DFT results

crystal, symmetry, functional, rigidity modulus [GPa], Young's modulus E [GPa], Poisson ratio, ρ [g cm⁻³], bulk modulus −V(∂P/∂V) [GPa], Ranganathan–Ostoja-Starzewski anisotropy index
Ga1 Ni3 Y4, "Pmm2, No. 25", r2SCAN, 25.7, 69.2, 0.35, 5.96, 75.6, 0.60